[r2SCAN+rVV10] Cs3Au2Br11 (cesium gold bromide) in #14, (0 0 1) slab, terminated by Br over Br and AuBr, from the bulk band edges: surface ionization potential (IP) = 6.7 eV
[r²SCAN] Ti2PoO6 (1 1 0) in #2: surface ionization potential (IP) = 6.9 eV
[r²SCAN] ordered Ge0.125Si0.875 (1 1 0) in #215, terminated by 4 Si over GeSi3, from the bulk band edges: surface ionization potential (IP) = 5.2 eV
[HSE] CaZnFe(AsO4)2(O2) in #2, (0 1 0) slab, terminated by O over Fe (out of CaFe) and O, from the bulk band edges: surface ionization potential (IP) = 8.5 eV